Simulation summary

Crystal; Space group; Method; Result
K2SnMg2Te4; C2/m; PET-OMat-S (machine-learned potential); "unit cell volume 644.5 Å³; number of formula units Z 2"
MgZr2Cu; P4mm; r²SCAN; "cell volume 79.72 Å³; number of formula units Z 1; volume per atom 19.93 Å³"
monoclinic titanium niobium tantalum carbide TiNb2TaC4; No. 10; PBEsol; "cell volume V 85.88 Å³; number of atoms in the cell 8; volume per atom 10.73 Å³"
monoclinic GdNO5H2; No. 4; PBEsol; "conventional cell volume 178.2 Å³; number of atoms in the cell 18; volume per atom 9.900 Å³"
orthorhombic manganese iron cobalt germanide MnFe4Co6Ge; No. 44; PET-OMat-S (machine-learned potential); "volume of the conventional unit cell (24 atoms) 280.4 Å³; volume per atom 11.68 Å³"
tetragonal rhodium zinc boride Rh18Zn11B8; No. 127; r²SCAN; conventional cell volume (74 atoms) 894.7 Å³
orthorhombic Sc6Co2Cu intermetallic; No. 71; r²SCAN; "unit-cell volume 685.1 Å³; number of formula units Z 4; volume per atom 19.03 Å³"
CrRuO5; P21/c; r2SCAN+rVV10; "volume of the conventional unit cell 281.1 Å³; number of atoms in the cell 28"
cubic cadmium lead sulfide Cd3PbS4; No. 221; HSE06; "volume of the unit cell (Z = 1) 174.8 Å³; volume per atom 21.85 Å³"
tetragonal hafnium palladium antimonide Hf2PdSb3; No. 115; mBEEF; "conventional cell volume (6 atoms) 127.9 Å³; volume per atom 21.31 Å³"
rhombohedral BiZn3Ca3Sb2H3; No. 146; MS0; "unit cell volume (hexagonal axes) 721.1 Å³; number of formula units Z 3; volume per atom 20.03 Å³"
monoclinic Na2SrSn4 intermetallic; No. 15; r²SCAN; "unit-cell volume 848.1 Å³; number of atoms in the cell 28"